Simulation summary

When CaSnO3(10-14) (R-3)/SiGe(110) (F-43m) is calculated with r2SCAN+rVV10 with HSE06 band edges, the valence band offset Ev(CaSnO3) − Ev(SiGe) is -3.68 eV and the conduction band offset Ec(CaSnO3) − Ec(SiGe) is 0.11 eV.
When CaMg2Sb2(0001) (P-3m1)/GaAs(111)A (F-43m), lattice match 2 is calculated with r2SCAN+rVV10 with HSE06 band edges, the valence band offset Ev(CaMg2Sb2) − Ev(GaAs) is 0.0555 eV and the conduction band offset Ec(CaMg2Sb2) − Ec(GaAs) is -0.0760 eV.
When F-43m GaP(110) on P-4m2 AlGaAs2(100) [zincblende (110)] is calculated with r2SCAN+rVV10 with dielectric-dependent hybrid r2SCAN band edges (remark: not checked against measurements), the valence band offset Ev(GaP) − Ev(AlGaAs2) is -0.24 eV and the conduction band offset Ec(GaP) − Ec(AlGaAs2) is 0.21 eV.
When Ibam SiS2(010) on P212121 GeF2(100) is calculated with r2SCAN+rVV10 with HSE06 band edges, the valence band offset Ev(SiS2) − Ev(GeF2) is 0.141 eV and the conduction band offset Ec(SiS2) − Ec(GeF2) is -1.12 eV.
When Ca4P2O(001) (I4/mmm)/SrIn2O4(001) (Pnma) is calculated with r2SCAN+rVV10 with HSE06 band edges, the valence band offset Ev(Ca4P2O) − Ev(SrIn2O4) is 2.81 eV and the conduction band offset Ec(Ca4P2O) − Ec(SrIn2O4) is 1.36 eV.
When ZrGeTe4(010) (Cmc21)/CuInS2(110) (I-42d) is calculated with r2SCAN+rVV10 with HSE06 band edges, the valence band offset Ev(ZrGeTe4) − Ev(CuInS2) is 0.562 eV and the conduction band offset Ec(ZrGeTe4) − Ec(CuInS2) is 0.0121 eV.
When SrS2(001) (I4/mcm)/CaTe(100) (Fm-3m) is calculated with r2SCAN+rVV10 with HSE06 band edges, the valence band offset Ev(SrS2) − Ev(CaTe) is -1.14 eV and the conduction band offset Ec(SrS2) − Ec(CaTe) is -0.79 eV.
When CuBS2(110) (I-42d)/XeF2(110) (I4/mmm) is calculated with r2SCAN+rVV10 with HSE06 band edges, the valence band offset Ev(CuBS2) − Ev(XeF2) is 2.18 eV and the conduction band offset Ec(CuBS2) − Ec(XeF2) is 1.04 eV.
We ran r2SCAN+rVV10 with HSE06 band edges on SrCO3(001) (Pnma)/MoTe2(0001) (P63/mmc) and found that its valence band offset Ev(SrCO3) − Ev(MoTe2) is -1.46 eV and its conduction band offset Ec(SrCO3) − Ec(MoTe2) is 3.73 eV.
When ZnTe(110) (F-43m)/TiO2(110) (P42/mnm) is calculated with r2SCAN+rVV10 with HSE06 band edges, the valence band offset Ev(ZnTe) − Ev(TiO2) is 2.89 eV and the conduction band offset Ec(ZnTe) − Ec(TiO2) is 1.55 eV.
We ran r2SCAN+rVV10 with HSE06 band edges on LiF(100) (Fm-3m)/SrZrO3(100) (Pm-3m), lattice match 3 and found that its valence band offset Ev(LiF) − Ev(SrZrO3) is -3.40 eV and its conduction band offset Ec(LiF) − Ec(SrZrO3) is 3.60 eV.
We ran r2SCAN+rVV10 with HSE06 band edges on SrTiO3(110) (Pm-3m)/La2Si2O7(011) (P21/c) and found that its valence band offset Ev(SrTiO3) − Ev(La2Si2O7) is -0.17 eV and its conduction band offset Ec(SrTiO3) − Ec(La2Si2O7) is -3.78 eV.
We ran r2SCAN+rVV10 with HSE06 band edges on R3m BaTiO3(11-20) on P63/mmc InGaO3(11-20) and found that its valence band offset Ev(BaTiO3) − Ev(InGaO3) is 0.37 eV and its conduction band offset Ec(BaTiO3) − Ec(InGaO3) is 0.74 eV.
When LaSeF(10-10) (P63/mmc)/BaSnO3(100) (Pm-3m) is calculated with r2SCAN+rVV10 with HSE06 band edges, the valence band offset Ev(LaSeF) − Ev(BaSnO3) is 0.900 eV and the conduction band offset Ec(LaSeF) − Ec(BaSnO3) is 0.763 eV.
We ran r2SCAN+rVV10 with HSE06 band edges on MgAl2Se4(0001) (R-3m)/RbLaO2(10-11) (R-3m), lattice match 2 and found that its valence band offset Ev(MgAl2Se4) − Ev(RbLaO2) is -0.483 eV and its conduction band offset Ec(MgAl2Se4) − Ec(RbLaO2) is -3.27 eV.
We ran r2SCAN+rVV10 with HSE06 band edges on MgCN2(01-12) (R-3m)/ZnTe(100) (F-43m) and found that its valence band offset Ev(MgCN2) − Ev(ZnTe) is -2.01 eV and its conduction band offset Ec(MgCN2) − Ec(ZnTe) is 0.99 eV.